Computed values

| formula | symmetry | system | functional | remark | result |
|---|---|---|---|---|---|
| CoMnN2 | R3m | - | r2SCAN with spin–orbit coupling | - | orbital moments (spins along c, Co) 0.057 μB; orbital moments (spins along a, Co) 0.055 μB; orbital moments (spins along a, Mn) -0.005 μB |
| PbSn4HgSe6 | P2/m | +3% biaxial strain in the (010) plane | v2-sregTM | - | density of states within about 0.4 eV of the Fermi level 0.193 states/eV per atom |
| Mo4W3Nb2 | #164 | - | HSE06 hybrid DFT | - | bulk modulus 280 GPa |
| Ga2CaSrN2 | #99 | absolute temperature 600 K | r2SCAN meta-GGA | metallic, and in good metals electrons carry most of the heat; the lattice part leaves out scattering by electrons, so may be too high | lattice thermal conductivity 1.2 W/(m K); isotopically pure lattice thermal conductivity 1.2 W/(m K); lattice thermal conductivity in 100 nm grains 1.1 W/(m K); lattice thermal diffusivity 0.53 mm²/s; isochoric heat capacity 2.30 MJ/(m³ K); heat capacity weighted anharmonic linewidth percent of frequency 6.7 |
| Ba3P2Se8 | #14 | Br(Se) center, reduced coordinates (0.12, 0.55, 0.15), position 4e | r2SCAN+rVV10 with HSE06 band edges | - | zero phonon line (hole capture at charge 0) 1.08 eV; relaxation energy (hole capture at charge 0) 0.71 eV; mean phonon energy (hole capture at charge 0) 15 meV; lower bound on the Huang Rhys factor (hole capture at charge 0) 48.2; classical barrier to nonradiative capture (hole capture at charge 0) 0.05 eV |
| (100) CoTi surface | #62 | 10.4 Å slab | HISS | - | work function 3.45 eV |
| Am2RbSbS8 | #8 | - | r2SCAN+rVV10 | - | mean Bader basin volume (Rb) 25.4 Å³; mean Bader basin volume (Am) 18.5 Å³; mean Bader basin volume (Sb) 25.2 Å³; mean Bader basin volume (S) 27.3 Å³ |
| KOH·H2O | #14 | - | r2SCAN meta-GGA | - | electron mass (along b) 0.47 m_e; electron mass (at 3° from c) 0.49 m_e; electron mass (at 3° from the normal to the bc plane) 0.51 m_e |
| Ba2PdCu | R3m | - | r2SCAN+rVV10 | - | reflectance (450 nm) 41 %; reflectance (550 nm) 38 %; reflectance (633 nm) 44 %; reflectance (650 nm) 44 % |
| ScZrTe | P4/nmm | - | r2SCAN meta-GGA | - | theoretical band gap 0.00 eV |
| Al3SiCP2N | #8 | - | HSE06 hybrid DFT | - | energy relative to the Pm order with 62% unlike pairs 166.7 meV/atom |
| SrKB5O9 | #14 | - | r2SCAN meta-GGA | - | elastic constant (C11) 150 GPa; elastic constant (C12) 29.6 GPa; elastic constant (C13) 31.2 GPa; elastic constant (C22) 56.3 GPa; elastic constant (C23) 30.4 GPa; elastic constant (C33) 79.1 GPa |